{"compound": "BaCaAu2Ag2", "space_group": "P-3m1", "method": "DFT (PBEsol)", "conventional cell volume [Å³]": 148.4, "number of formula units Z": 1}
{"compound": "CaSb4", "space_group": "P21/c", "method": "DFT (r2SCAN)", "unit cell volume (10 atoms) [Å³]": 366.0}
{"compound": "GeTe (germanium monotelluride)", "space_group": "P3m1", "method": "SCAN+rVV10", "conventional cell volume [Å³]": 60.49, "number of atoms in the cell": 2, "volume per atom [Å³]": 30.25}
{"compound": "Mg2GeO4", "space_group": "Fd-3m", "method": "PW91", "volume of the unit cell (56 atoms) [Å³]": 581.0}
{"compound": "Sc2TiC2Bi2", "space_group": "R-3m", "method": "r2SCAN+D4", "unit cell volume (hexagonal axes) [Å³]": 393.8, "number of formula units Z": 3}
{"compound": "Ca3BiP", "space_group": "Pmmn", "method": "r2SCAN+rVV10", "cell volume (10 atoms) [Å³]": 292.3}
{"compound": "Cs3Pd2Cl7", "space_group": "I4/mmm", "method": "r2SCAN+rVV10", "unit cell volume (Z = 2) [Å³]": 670.1}
{"compound": "PbZrO3 (lead zirconium oxide)", "space_group": "R-3", "method": "DFT (r2SCAN)", "volume of the conventional unit cell (hexagonal axes, 30 atoms) [Å³]": 517.3, "volume per atom [Å³]": 17.24}
{"compound": "CuAg2SnTe4", "space_group": "I-42m", "method": "DFT (PBEsol)", "unit-cell volume [Å³]": 478.3, "number of formula units Z": 2}
{"compound": "CdAl2Te4", "space_group": "P-42m", "method": "DFT-LDA", "unit cell volume (7 atoms) [Å³]": 213.3}
{"compound": "B2 TiPd", "space_group": "Pm-3m", "method": "DFT (PBE)", "cell volume (2 atoms) [Å³]": 32.02, "volume per atom [Å³]": 16.01}
{"compound": "Sb2S3 (antimony(III) sulfide)", "space_group": "P21/m", "method": "r2SCAN+rVV10", "unit cell volume [Å³]": 549.8, "number of formula units Z": 4}